Computed values

Compound; Space group; Method; Result
Th2Pd2Bi; P4/mbm; r²SCAN; "volume of the conventional unit cell 246.7 Å³; number of atoms in the cell 10"
LaMnAl3; Pm-3m; WC; volume of the conventional unit cell (5 atoms) 96.94 Å³
KRb2Ag3O6; C2/m; GGA-PBEsol; "volume of the conventional unit cell 796.1 Å³; number of formula units Z 4"
Ta5Zn3; I4/mcm; GGA-PBEsol; volume of the conventional unit cell (Z = 4) 514.9 Å³
W; Im-3m; r²SCAN; "volume of the conventional unit cell 31.82 Å³; number of atoms in the cell 2"
IrGe2; Cmce; r²SCAN+rVV10; volume of the conventional unit cell (24 atoms) 390.5 Å³
InY2AlN4; I-4; DFT-LDA; "volume of the conventional unit cell 235.6 Å³; number of formula units Z 2"
L21 Ni2ZrAl; -; PET-OMATPES (a learned potential that was trained on r²SCAN), at its own relaxed structure and not DFT's; volume of the conventional unit cell (16 atoms) 224.8 Å³
Sc2Ti6O; P-3m1; r²SCAN; "volume of the conventional unit cell (Z = 1) 153.4 Å³; volume per atom 17.04 Å³"
CuAl2-type In2Cu; I4/mcm; GGA-PBEsol; volume of the conventional unit cell (12 atoms) 229.8 Å³
Ag; R-3m; PET-MAD-S 1.6 (machine-learned potential); "volume of the conventional unit cell (hexagonal axes) 157.2 Å³; number of atoms in the cell 9; volume per atom 17.46 Å³"
Ta5Fe4Cu; P4/mmm; GGA-PBEsol; "volume of the conventional unit cell (Z = 1) 140.3 Å³; volume per atom 14.03 Å³"
B2SbN; P-4m2; GGA-PBE; "volume of the conventional unit cell 48.91 Å³; number of formula units Z 1; volume per atom 12.23 Å³"
TiZr5C6; C2/m; GGA-PBEsol; "volume of the conventional unit cell 295.3 Å³; number of formula units Z 2; volume per atom 12.30 Å³"
CdSr2IrO5; Immm; r²SCAN; "volume of the conventional unit cell 261.8 Å³; number of atoms in the cell 18; volume per atom 14.54 Å³"
CoPa2O6; Immm; r²SCAN+U; "volume of the conventional unit cell 221.4 Å³; number of formula units Z 2; volume per atom 12.30 Å³"
Ta; Im-3m; GGA-PBEsol; "volume of the conventional unit cell 35.36 Å³; number of atoms in the cell 2; volume per atom 17.68 Å³"
LaRuPO; P4/nmm; r²SCAN; "volume of the conventional unit cell 139.3 Å³; number of formula units Z 2"
ScI3; R-3; r²SCAN+D4; volume of the conventional unit cell (hexagonal axes, 24 atoms) 932.6 Å³
Co2PtNi2Al5; P4/mmm; r²SCAN+rVV10; "volume of the conventional unit cell 120.0 Å³; number of formula units Z 1"
GaBP2; P3m1; r²SCAN; "volume of the conventional unit cell 63.04 Å³; number of atoms in the cell 4; volume per atom 15.76 Å³"
SrNiHgGa2; P4/mmm; SevenNet-0 (machine-learned potential); "volume of the conventional unit cell (5 atoms) 114.6 Å³; volume per atom 22.92 Å³"
NiCoFe2Se8; P2_1/c; r²SCAN+rVV10; "volume of the conventional unit cell (24 atoms) 397.9 Å³; volume per atom 16.58 Å³"
MgY3O; Pm-3m; vdW-DF3-opt2; "volume of the conventional unit cell 110.5 Å³; number of formula units Z 1"